{"compound": "MoKrCl3", "space_group": "P63/mmc", "method": "r2SCAN meta-GGA", "unit cell volume (Z = 2) [Å³]": 321.6, "volume per atom [Å³]": 32.16}
{"compound": "Pd2CoNi4", "space_group": "Imm2", "method": "EAM (force field)", "unit cell volume [Å³]": 171.3, "number of atoms in the cell": 14}
{"compound": "ordered inverse spinel dimagnesium titanate", "method": "r2SCAN meta-GGA", "unit cell volume (28 atoms) [Å³]": 300.2}
{"compound": "VCoGe", "space_group": "P6₃/mmc", "method": "r2SCAN meta-GGA", "unit cell volume (6 atoms) [Å³]": 73.42}
{"compound": "bcc niobium metal", "method": "optB88-vdW", "unit cell volume (2 atoms) [Å³]": 36.10}
{"compound": "Mn₄CN", "space_group": "Fdd2", "method": "DFT (PBEsol)", "unit cell volume (Z = 8) [Å³]": 447.7}
{"compound": "AgAlTiO₄", "space_group": "I4̄", "method": "r2SCAN meta-GGA", "unit cell volume [Å³]": 635.5, "number of atoms in the cell": 42}
{"compound": "Na₃SbAs₂Cl₂", "space_group": "Fmm2", "method": "DFT (PBEsol)", "unit cell volume (32 atoms) [Å³]": 755.0, "volume per atom [Å³]": 23.59}
{"compound": "orthorhombic molybdenum hemicarbide", "method": "MACE-MPA-0 (machine-learned potential)", "unit cell volume (12 atoms) [Å³]": 148.7}
{"compound": "GdHg₇", "space_group": "Fm3̄m", "method": "r2SCAN meta-GGA", "unit cell volume [Å³]": 808.3, "number of atoms in the cell": 32}
{"compound": "Cr₄AgZnSe₈", "space_group": "F4̄3m", "method": "DFT (PBEsol)", "unit cell volume (Z = 4) [Å³]": 1145}
{"compound": "CsTbCdSe3", "space_group": "Cmcm", "method": "r2SCAN meta-GGA", "unit cell volume (24 atoms) [Å³]": 772.1}